First-principles data

K4 P2 Zn1 (R-3m, No. 166) by GGA-PBE -> unit cell volume (hexagonal axes, 21 atoms) 733.3 Å³, volume per atom 34.92 Å³